First-principles data

Ni2HTeO6 (P1, triclinic) by r2SCAN+U shifted to the HSE06 gap -> calculated onset above band gap 0.03 eV, onset of direct absorption at 10 per μm 2.21 eV, direct absorption at 589 nm 0.00 per μm, efficiency of an ideal solar cell 0.5 μm thick by direct absorption 19.5 %
Nb3BC3 (Imm2, orthorhombic) by PET-OMat-S (machine-learned potential) -> volume 10.8 Å³ per atom
Y4Se3SCl4 (Fmm2, orthorhombic), applied [100]–[001] shear of +0.75% by HSE06+D3(BJ) -> calculated band gap 3.30 eV
MgSO4 (Pnma), holes by HSE06 with spin–orbit coupling -> Seebeck coefficient at 900 K (doping 1e+18 per cm³) 802 μV/K, Seebeck coefficient at 900 K (doping 1e+19 per cm³) 604 μV/K, Seebeck coefficient at 900 K (doping 1e+20 per cm³) 406 μV/K, Seebeck coefficient at 900 K (doping 1e+21 per cm³) 209 μV/K
CrFeB4 (P6/mmm) by r2SCAN+SOC -> net moment 0.50 μB per atom
HOF (P2_12_12_1, orthorhombic), P = 1 GPa by HSE06+D3 -> volume 9.3 Å³ per atom
Ag2AlSn3Ge3 (Pmma) by r²SCAN -> energy of formation 0.03 eV per atom
RbK2PtO2 (Pnnm) by r²SCAN -> elastic constant (C44) 16.3 GPa, elastic constant (C55) 12.7 GPa, elastic constant (C66) 27.5 GPa
Rb2Pb4O7 (P-1, triclinic) by r²SCAN -> shear modulus 18.8 GPa, Young's modulus 48.7 GPa, Poisson ratio 0.30, density 7.40 g/cm³, hydrostatic bulk modulus 37.4 GPa, universal anisotropy index 2.3
PbSe(111) on Fe2O3(0001) by r2SCAN+rVV10 with HSE06 band edges -> valence offset (film less substrate) 2.55 eV
MgSe (P63/m) by r2SCAN with spin–orbit coupling -> valence spin splitting 0.00 meV, valence spin splitting coefficient α 0.00 eV Å, conduction spin splitting 0.00 meV, conduction spin splitting coefficient α 0.00 eV Å
Ag2MnSiSe4 (I-42m) by r2SCAN+rVV10 shifted to the HSE06 gap -> calculated onset above band gap 0.05 eV, onset of direct absorption at 10 per μm 2.89 eV, direct absorption at 589 nm 3.3 per μm, efficiency of an ideal solar cell 0.5 μm thick by direct absorption 23.6 %
C6H6LiNO4 (P2_1/c, monoclinic) by HSE06 -> calculated layer band gap 3.83 eV
AgAlTe2 (Pna2_1, orthorhombic) by r2SCAN+rVV10 (remark: doubtful: it includes the strain energy of another functional's geometry) -> energy of formation -0.39 eV per atom
Cu2CdSiSeTe3 (Cm), -1% uniaxial strain along [100] by HISS -> lowest optical phonon at the zone centre (negative if imaginary) 49.66 cm⁻¹
AlB3As4 (R3m, rhombohedral), keeping the AlB3P4 lattice by r²SCAN -> density of states within about 0.2 eV of the Fermi level 0.087 states/eV per atom